DFT results

r²SCAN+U predicts that Co2SiO4 [Pnma] has a heat capacity at constant volume (50 K) of 13.3 J/(mol K), a heat capacity at constant volume (100 K) of 47.6 J/(mol K), a heat capacity at constant volume (200 K) of 97.3 J/(mol K), a heat capacity at constant volume (298 K) of 124.6 J/(mol K), a heat capacity at constant volume (600 K) of 156.8 J/(mol K) and a heat capacity at constant volume (1000 K) of 168.0 J/(mol K). In the lab, it shows a heat capacity of 133.4 J/(mol K) (olivine, 298 K).
DFT-r2SCAN predicts that gamma-MnS has a heat capacity at constant volume (50 K) of 13.2 J/(mol K), a heat capacity at constant volume (100 K) of 26.6 J/(mol K), a heat capacity at constant volume (200 K) of 40.8 J/(mol K), a heat capacity at constant volume (298 K) of 45.4 J/(mol K), a heat capacity at constant volume (600 K) of 48.6 J/(mol K) and a heat capacity at constant volume (1000 K) of 49.4 J/(mol K). Experiment gives MnS (alabandite, Fm-3m) a heat capacity of 49.98 J/(mol K) (298 K).
r²SCAN+U predicts that infinite-layer LaNiO2 has a heat capacity at constant volume (50 K) of 19.2 J/(mol K), a heat capacity at constant volume (100 K) of 46.4 J/(mol K), a heat capacity at constant volume (200 K) of 74.8 J/(mol K), a heat capacity at constant volume (298 K) of 86.4 J/(mol K), a heat capacity at constant volume (600 K) of 96.0 J/(mol K) and a heat capacity at constant volume (1000 K) of 98.4 J/(mol K).
r²SCAN+U predicts that AgCrO2 [P2/c] has a heat capacity at constant volume (50 K) of 14.0 J/(mol K), a heat capacity at constant volume (100 K) of 31.6 J/(mol K), a heat capacity at constant volume (200 K) of 59.6 J/(mol K), a heat capacity at constant volume (298 K) of 76.4 J/(mol K), a heat capacity at constant volume (600 K) of 92.8 J/(mol K) and a heat capacity at constant volume (1000 K) of 97.2 J/(mol K).